Within r2SCAN meta-GGA, the 99Ru Mössbauer effect in PdPtRuTa (Pmmm, #47) is found to have a ruthenium isomer shift referenced to metallic ruthenium of -0.24 mm/s, a Ru quadrupole interaction eQV_zz of -0.32 mm/s, an EFG tensor eigenvalue V_zz for Ru of -4.10 ×10²¹ V/m² and an EFG asymmetry (Ru) of 0.53. The 99Ru Mössbauer effect in RuW₃ (Pm3̄n, #223) was studied in r2SCAN meta-GGA, where its ruthenium isomer shift referenced to metallic ruthenium equals 0.10 mm/s and its Ru quadrupole interaction eQV_zz equals 0.00 mm/s. Within r2SCAN meta-GGA, the 99Ru Mössbauer effect in Al₃RuSi₂Y₃ (P6̄2m, #189) is found to have a ruthenium isomer shift referenced to metallic ruthenium of -0.23 mm/s, a Ru quadrupole interaction eQV_zz of 0.07 mm/s, an EFG tensor eigenvalue V_zz for Ru of 0.96 ×10²¹ V/m² and an EFG asymmetry (Ru) of 0.00. Within r2SCAN meta-GGA, the 99Ru Mössbauer effect in HfRu₂Sc (P4/mmm, #123) is found to have a ruthenium isomer shift referenced to metallic ruthenium of -0.10 mm/s, a Ru quadrupole interaction eQV_zz of 0.05 mm/s, an EFG tensor eigenvalue V_zz for Ru of 0.66 ×10²¹ V/m² and an EFG asymmetry (Ru) of 0.55. The 99Ru Mössbauer spectrum of Ba3TmRu2O9 (P63/mmc) was studied in r2SCAN meta-GGA, where its ruthenium isomer shift referenced to metallic ruthenium equals -0.07 mm/s, its Ru quadrupole interaction eQV_zz equals -0.73 mm/s, its EFG tensor eigenvalue V_zz for Ru equals -9.43 ×10²¹ V/m² and its EFG asymmetry (Ru) equals 0.00. Within r2SCAN meta-GGA, the 99Ru Mössbauer effect in RuSi₂TiY₂ (P4̄m2, #115) is found to have a ruthenium isomer shift referenced to metallic ruthenium of -0.25 mm/s, a Ru quadrupole interaction eQV_zz of 0.00 mm/s, an EFG tensor eigenvalue V_zz for Ru of 0.026 ×10²¹ V/m² and an EFG asymmetry (Ru) of 0.00. Within r2SCAN meta-GGA, the 99Ru Mössbauer effect in Ni₅Rh₄Ru (C2/m, #12) is found to have a ruthenium isomer shift referenced to metallic ruthenium of -0.05 mm/s, a Ru quadrupole interaction eQV_zz of 0.05 mm/s, an EFG tensor eigenvalue V_zz for Ru of 0.65 ×10²¹ V/m² and an EFG asymmetry (Ru) of 0.16. Within r2SCAN meta-GGA, the 99Ru Mössbauer effect in AgRuY₂ (Fm3̄m, #225) is found to have a ruthenium isomer shift referenced to metallic ruthenium of 0.04 mm/s and a Ru quadrupole interaction eQV_zz of 0.00 mm/s.